Computed values

full matrix elements in PBEsol, on HSE06's bands gives ZnO (space group P4_2/mnm, tetragonal) (carriers: electrons) a μ_e from full e–ph matrix elements of 400 cm² V⁻¹ s⁻¹.